DFT results

* Zr5Fe4Cu [P4/mmm]: r2SCAN unit cell volume 167.7 Å³, number of atoms in the cell 10, volume per atom 16.77 Å³
* Cs<sub>2</sub>NaO<sub>4</sub>Sb [I-4, tetragonal]: PBEsol conventional cell volume (Z = 2) 342.6 Å³